NaSbP2S6 in P21 by r2SCAN -> cell volume V (20 atoms) 474.6 Å³
Sn3SSe2 in Fmmm by PBEsol -> volume of the conventional unit cell 613.0 Å³, number of atoms in the cell 24, volume per atom 25.54 Å³
nickel monosilicide in Fm-3m by GFN1-xTB (tight binding) -> conventional cell volume (Z = 4) 116.0 Å³
WC-type NbN in P-6m2 by TM -> volume of the conventional unit cell 21.64 Å³, number of atoms in the cell 2, volume per atom 10.82 Å³
BiAl3Au2 in R-3m by r2SCAN -> volume of the conventional unit cell (hexagonal axes) 761.8 Å³, number of atoms in the cell 36
ordered Mg0.25Zn0.75O in Cm by rigid-ion Morse (force field) -> unit cell volume 187.8 Å³, number of atoms in the cell 16, volume per atom 11.74 Å³
Pt2Mo-type Ni2V in Immm by MEAM (force field) (remark: doubtful: it relaxed to a cell whose proportions differ from the given one's by over 8%) -> volume of the conventional unit cell 72.85 Å³, number of formula units Z 2
CaPdP in P63/mmc by HSE06 -> cell volume V (6 atoms) 119.9 Å³
silicon carbide in Fmmm by PET-MAD-S 1.6 (machine-learned potential) -> unit cell volume 183.2 Å³, number of atoms in the cell 16
rock-salt lead selenide by PET-OMAD-S (machine-learned potential) -> volume of the conventional unit cell (8 atoms) 227.5 Å³
ZnSiN2 in I-42d by SOGGA -> unit cell volume (Z = 4) 162.8 Å³
VLi2O3 in C2/c by r²SCAN+U -> volume of the conventional unit cell 240.2 Å³, number of atoms in the cell 24, volume per atom 10.01 Å³
C5H2BrI2N in P21/c by rVV10 -> volume of the unit cell 792.4 Å³, number of formula units Z 4
lead hafnate in R-3c by PBE -> cell volume (hexagonal axes) 427.8 Å³, number of atoms in the cell 30
Ti4C3N in Pm-3m by PBEsol -> volume of the unit cell (Z = 1) 77.78 Å³
Mn3MgSb2 in P4/nmm by r2SCAN -> conventional cell volume 238.8 Å³, number of formula units Z 2